First-principles data

crystal	space group	theory	result
monoclinic InCuSe2	C2	HSE06+D3(BJ)	unit cell volume (Z = 2) 175.3 Å³; volume per atom 21.92 Å³
Y2RhPd	Fm-3m	vdW-DF3-opt2	unit cell volume 326.0 Å³; number of formula units Z 4
ZrTiCo2Cu2In2	P-4m2	DFT (PBEsol)	unit cell volume 117.6 Å³; number of formula units Z 1
orthorhombic CaSrH4	Pmn21	r2SCAN meta-GGA	unit cell volume 159.9 Å³; number of formula units Z 2
rhombohedral Zn3BeSe4	R3m	r2SCAN meta-GGA	unit cell volume (hexagonal axes, Z = 3) 512.7 Å³
rhombohedral Pt3STe4Se	R3	HSE06+D3(BJ)	unit cell volume (hexagonal axes, Z = 3) 575.2 Å³; volume per atom 21.31 Å³
cubic Ag2ScMg	Fm-3m	r2SCAN-L	unit cell volume 304.2 Å³; number of atoms in the cell 16
orthorhombic Ni4Si3	Cmcm	r2SCAN meta-GGA	unit cell volume 334.0 Å³; number of atoms in the cell 28; volume per atom 11.93 Å³